Simulation summary

We ran DFT-r2SCAN on orthorhombic Sn2IrCa (Cmcm, no. 63) and found that its T_c using a Morel–Anderson pseudopotential μ* of 0.10 is 0.00 K and its T_c using a Morel–Anderson pseudopotential μ* of 0.16 is 0.00 K.